Computed values

AgInAlSe4 (space group I-4, #82) by r2SCAN+rVV10 → site moments (Ag) 0.08 μB, site moments (Se) 0.07 μB
CrIrI6 (space group C2, #5) by r2SCAN+U+rVV10 → site moments (Cr) 3.16 μB
Co3FeN4 (space group I-42m, #121) by DFT-r2SCAN → site moments (Fe) -0.34 μB
Ce2Th3O9 (space group I-4m2) by r2SCAN+U → site moments (Ce) 0.88 μB
Rb2Pt3CmS6 (space group Fmmm) by r2SCAN+rVV10 → site moments (Cm) 6.63 μB
C18H12FeN5O3 (space group P2_1, #4) by r2SCAN+rVV10 → site moments (Fe) 0.93 μB
CeI2Br (space group P2_1/m, #11) by r2SCAN+U → site moments (Ce) 1.01 μB
BiCr4Se8 (space group R-3m) by DFT-r2SCAN → site moments (Bi) 0.04 μB
RaAm(CO3)2F (space group R-3m, #166) by DFT-r2SCAN → site moments (Am) 5.46 μB
Ba4UPu3O12 (space group P-1) by r2SCAN+U → site moments (U) 0.91 μB
Ta5Mn4Rh (space group P4/mmm, #123) by DFT-r2SCAN → site moments (Rh) 0.44 μB
Fr2KMnF6 (space group I4/mmm, #139) by r2SCAN+U → site moments (Mn) 3.31 μB
YbFe6Ga6 (space group Immm, #71) by DFT-r2SCAN → site moments (Yb) -0.25 μB
C22H24Eu2O16 (space group P-1, #2) by r2SCAN+rVV10 → site moments (Eu) 5.95 μB
YbNiO3 (space group P21/c) by r2SCAN+U → site moments (Yb) 0.93 μB
K4MnO4 (space group P-1, #2) by r2SCAN+U → site moments (Mn) 2.40 μB
Ra2YbNbO6 (space group Fm-3m, #225) by DFT-r2SCAN → site moments (Yb) 0.93 μB
Hf2VPt9 (space group P4/mmm, #123) by DFT-r2SCAN → site moments (V) 1.77 μB
Cu3Fe(PO4)4 (space group Pm, #6) by r2SCAN+U → site moments (Fe) 3.97 μB
ScNbGe (space group P4/nmm, #129) by DFT-r2SCAN → site moments (Sc) 0.27 μB, site moments (Nb) 0.09 μB
Sc2Au17 (space group R-3m, #166) by DFT-r2SCAN → site moments (Sc) 0.34 μB
AgGa4Se7 (space group Pmn2_1, #31) by r2SCAN+rVV10 → site moments (Ag) 0.03 μB
TiCo5 (space group Cmmm) by DFT-r2SCAN → site moments (Ti) -0.63 μB
VCoB (space group Cmcm) by DFT-r2SCAN → site moments (V) 0.08 μB, site moments (Co) 1.74 μB